At the PBEsol+DMFT level, rhombohedral Sc4FeZnAlGa (#160) shows an electronic heat capacity coefficient of 13.104 mJ/(mol K²).
According to PBEsol+DMFT, cubic FeGa2 (#225) (remark: not the ground state) has an electronic heat capacity coefficient of 13.959 mJ/(mol K²).
At the PBEsol+DMFT level, tetragonal GdRh2In (#139) shows an electronic heat capacity coefficient of 3.572 mJ/(mol K²).
According to PBEsol+DMFT, hexagonal MoNi3 (#194) has an electronic heat capacity coefficient of 12.772 mJ/(mol K²).
At the PBEsol+DMFT level, tetragonal ZrPd2Au (#139) shows an electronic heat capacity coefficient of 3.132 mJ/(mol K²).
At the PBEsol+DMFT level, Co2Mn (I4/mcm) shows an electronic heat capacity coefficient of 54.18 mJ/(mol K²).
According to PBEsol+DMFT, TiZrTaSe6 (P3m1) (-3% biaxial strain in the (0001) plane) has an electronic heat capacity coefficient of 7.677 mJ/(mol K²).
According to PBEsol+DMFT, cubic TiRhCuSn (#216) has an electronic heat capacity coefficient of 3.052 mJ/(mol K²).
At the PBEsol+DMFT level, hexagonal MnCo3 (#194) ((0001) in-plane biaxial strain of -2%) shows an electronic heat capacity coefficient of 33.476 mJ/(mol K²).
According to PBEsol+DMFT, orthorhombic Nb2Al (#69) has an electronic heat capacity coefficient of 5.613 mJ/(mol K²).
According to PBEsol+DMFT, tetragonal Sc3PdAg2 (#123) has an electronic heat capacity coefficient of 12.180 mJ/(mol K²).
At the PBEsol+DMFT level, Ti2Au3 (I4/mmm) shows an electronic heat capacity coefficient of 20.725 mJ/(mol K²).
At the PBEsol+DMFT level, tetragonal Co2AlCu (#99) shows an electronic heat capacity coefficient of 51.08 mJ/(mol K²).
According to PBEsol+DMFT, the (100) tetragonal GdCoSi3 surface (#107) (film thickness 4.0 Å) has an electronic heat capacity coefficient of 12.690 mJ/(mol K²).
According to PBEsol+DMFT, tetragonal PdNi4Zn5 (#123) has an electronic heat capacity coefficient of 11.40 mJ/(mol K²).
According to PBEsol+DMFT, Co3NiGeSi3 (R3) has an electronic heat capacity coefficient of 9.104 mJ/(mol K²).
According to PBEsol+DMFT, orthorhombic HfTiI5Br (#38) (superlattice with a 2 + 2 repeat) has an electronic heat capacity coefficient of 47.168 mJ/(mol K²).
According to PBEsol+DMFT, monoclinic MoGeO2 (#12) has an electronic heat capacity coefficient of 3.080 mJ/(mol K²).
According to PBEsol+DMFT, Ta2Cr (I4/mmm) (-0.5% uniaxial strain along [110]) has an electronic heat capacity coefficient of 9.825 mJ/(mol K²).
According to PBEsol+DMFT, the (100) tetragonal Co2NiCu surface (#119) (film thickness 3.5 Å) has an electronic heat capacity coefficient of 124.32 mJ/(mol K²).
At the PBEsol+DMFT level, tetragonal Ta2Ti2BiSb (#107) shows an electronic heat capacity coefficient of 8.322 mJ/(mol K²).
According to PBEsol+DMFT, YTi2 (R-3m) has an electronic heat capacity coefficient of 11.526 mJ/(mol K²).
At the PBEsol+DMFT level, orthorhombic WVC2 (#38) shows an electronic heat capacity coefficient of 10.068 mJ/(mol K²).
According to PBEsol+DMFT, tetragonal MoIr2Ga (#123) has an electronic heat capacity coefficient of 3.928 mJ/(mol K²).